At the r2SCAN meta-GGA level, CrRh7 (Fm-3m) shows an energy above the ground-state hull of 0.0 meV per atom, an energy of cohesion of 5.29 eV per atom, a total DOS at the Fermi energy of 1.01 per eV per atom, a γ_band of 19.04 mJ/(mol K²) and a mass density of 11.73 g/cm³.

According to r2SCAN meta-GGA, LaNiRh (P-6m2) has an energy above the ground-state hull of 68 meV per atom, an energy of cohesion of 5.17 eV per atom, a total DOS at the Fermi energy of 0.20 per eV per atom, a γ_band of 1.44 mJ/(mol K²) and a mass density of 8.22 g/cm³.

At the r2SCAN meta-GGA level, Mg4Pt (Pbam) shows an energy above the ground-state hull of 93 meV per atom, an energy of cohesion of 2.91 eV per atom, a total DOS at the Fermi energy of 0.38 per eV per atom, a γ_band of 4.45 mJ/(mol K²), a mass density of 4.70 g/cm³ and a SOC-corrected formation energy of -0.389 eV per atom.

According to r2SCAN meta-GGA, GdCuZn2 (Cmcm) has an energy above the ground-state hull of 15 meV per atom, an energy of cohesion of 3.04 eV per atom, a total DOS at the Fermi energy of 0.49 per eV per atom, a γ_band of 4.64 mJ/(mol K²) and a mass density of 8.35 g/cm³.

According to r2SCAN meta-GGA, Sr2Rh4Sb3As (P-4m2) has an energy above the ground-state hull of 23 meV per atom, an energy of cohesion of 4.37 eV per atom, a total DOS at the Fermi energy of 0.49 per eV per atom, a γ_band of 11.6 mJ/(mol K²), a mass density of 7.97 g/cm³ and a SOC-corrected formation energy of -0.784 eV per atom.

At the r2SCAN meta-GGA level, Y4Ni3Ge8 (Pmm2) shows an energy above the ground-state hull of 2 meV per atom, an energy of cohesion of 4.83 eV per atom, a total DOS at the Fermi energy of 0.37 per eV per atom, a γ_band of 12.9 mJ/(mol K²) and a mass density of 6.70 g/cm³.

At the r2SCAN meta-GGA level, NbV5Cr6 (Immm) shows an energy above the ground-state hull of 80 meV per atom, an energy of cohesion of 4.16 eV per atom, a total DOS at the Fermi energy of 0.98 per eV per atom, a γ_band of 27.7 mJ/(mol K²) and a mass density of 6.90 g/cm³.

According to r2SCAN meta-GGA, Hf2Ni2Bi (P4/mbm) has an energy above the ground-state hull of 67 meV per atom, an energy of cohesion of 5.23 eV per atom, a total DOS at the Fermi energy of 0.34 per eV per atom, a γ_band of 4.00 mJ/(mol K²), a mass density of 13 g/cm³ and a SOC-corrected formation energy of -0.343 eV per atom.

At the r2SCAN meta-GGA level, Y2ZnGa9 (P4/mmm) shows an energy above the ground-state hull of 110 meV per atom, an energy of cohesion of 3.24 eV per atom, a total DOS at the Fermi energy of 0.30 per eV per atom, a γ_band of 8.5 mJ/(mol K²) and a mass density of 6.51 g/cm³.

At the r2SCAN meta-GGA level, W2Ir3Ga (P4/mmm) shows an energy above the ground-state hull of 12 meV per atom, an energy of cohesion of 7.05 eV per atom, a total DOS at the Fermi energy of 0.31 per eV per atom, a γ_band of 4.32 mJ/(mol K²), a mass density of 19.33 g/cm³ and a SOC-corrected formation energy of -0.339 eV per atom.

According to r2SCAN meta-GGA, SrAgCu2F8 (I-4) has an energy above the ground-state hull of 105 meV per atom, an energy of cohesion of 3.84 eV per atom, a total DOS at the Fermi energy of 0.46 per eV per atom, a γ_band of 13.0 mJ/(mol K²) and a mass density of 5.08 g/cm³.

According to r2SCAN meta-GGA, Sr3Al2NbO9 (P-3m1) has an energy above the ground-state hull of 36 meV per atom, an energy of cohesion of 6.12 eV per atom, a total DOS at the Fermi energy of 0.22 per eV per atom, a γ_band of 7.7 mJ/(mol K²) and a mass density of 5.31 g/cm³.

According to r2SCAN meta-GGA, Hf4GaAlN2 (P-6m2) has an energy above the ground-state hull of 51 meV per atom, an energy of cohesion of 6.38 eV per atom, a total DOS at the Fermi energy of 0.30 per eV per atom, a γ_band of 5.68 mJ/(mol K²), a mass density of 11.23 g/cm³ and a SOC-corrected formation energy of -1.195 eV per atom.

According to r2SCAN meta-GGA, BaPt2Cd4 (P4_2/mnm) has an energy above the ground-state hull of 0.0 meV per atom, an energy of cohesion of 3.07 eV per atom, a total DOS at the Fermi energy of 0.33 per eV per atom, a γ_band of 5.46 mJ/(mol K²), a mass density of 10.22 g/cm³ and a SOC-corrected formation energy of -0.517 eV per atom.

At the r2SCAN meta-GGA level, NiGeAs4 (P2_1/c) shows an energy above the ground-state hull of 97 meV per atom, an energy of cohesion of 3.41 eV per atom, a total DOS at the Fermi energy of 0.25 per eV per atom, a γ_band of 3.54 mJ/(mol K²) and a mass density of 6.63 g/cm³.

At the r2SCAN meta-GGA level, Sc2CoRh (P4/mmm) shows an energy above the ground-state hull of 0.0 meV per atom, an energy of cohesion of 5.25 eV per atom, a total DOS at the Fermi energy of 0.32 per eV per atom, a γ_band of 3.00 mJ/(mol K²) and a mass density of 6.52 g/cm³.

At the r2SCAN+rVV10 level, AuAlTe (C2/m) shows an energy above the ground-state hull of 59 meV per atom, an energy of cohesion of 3.70 eV per atom, a total DOS at the Fermi energy of 0.08 per eV per atom, a γ_band of 0.60 mJ/(mol K²), a mass density of 8.00 g/cm³ and a SOC-corrected formation energy of -0.347 eV per atom.

According to r2SCAN meta-GGA, MnPd7P2 (I4/mmm) has an energy above the ground-state hull of 16 meV per atom, an energy of cohesion of 4.38 eV per atom, a total DOS at the Fermi energy of 0.41 per eV per atom, a γ_band of 9.6 mJ/(mol K²) and a mass density of 9.50 g/cm³.

At the r2SCAN meta-GGA level, Ti2Co3In (P4/mmm) shows an energy above the ground-state hull of 35 meV per atom, an energy of cohesion of 4.62 eV per atom, a total DOS at the Fermi energy of 0.34 per eV per atom, a γ_band of 4.80 mJ/(mol K²) and a mass density of 7.69 g/cm³.

According to r2SCAN meta-GGA, LaNb2N4 (Cmcm) has an energy above the ground-state hull of 0.0 meV per atom, an energy of cohesion of 6.51 eV per atom, a total DOS at the Fermi energy of 0.19 per eV per atom, a γ_band of 3.22 mJ/(mol K²) and a mass density of 7.23 g/cm³.

At the r2SCAN meta-GGA level, Y2Ni2Ir2P3 (I-4m2) shows an energy above the ground-state hull of 0.0 meV per atom, an energy of cohesion of 5.80 eV per atom, a total DOS at the Fermi energy of 0.41 per eV per atom, a γ_band of 8.73 mJ/(mol K²), a mass density of 9.04 g/cm³ and a SOC-corrected formation energy of -1.121 eV per atom.

At the r2SCAN meta-GGA level, Li6Au5Zn (C2/m) shows an energy above the ground-state hull of 22 meV per atom, an energy of cohesion of 2.82 eV per atom, a total DOS at the Fermi energy of 0.24 per eV per atom, a γ_band of 6.8 mJ/(mol K²), a mass density of 10.18 g/cm³ and a SOC-corrected formation energy of -0.483 eV per atom.

According to r2SCAN meta-GGA, MgNi6Al3 (P21/m) has an energy above the ground-state hull of 39 meV per atom, an energy of cohesion of 4.48 eV per atom, a total DOS at the Fermi energy of 0.52 per eV per atom, a γ_band of 12.2 mJ/(mol K²) and a mass density of 6.45 g/cm³.

According to r2SCAN meta-GGA, BaSr6Ca6 (P6/mmm) has an energy above the ground-state hull of 67 meV per atom, an energy of cohesion of 1.89 eV per atom, a total DOS at the Fermi energy of 1.27 per eV per atom, a γ_band of 38.9 mJ/(mol K²) and a mass density of 2.16 g/cm³.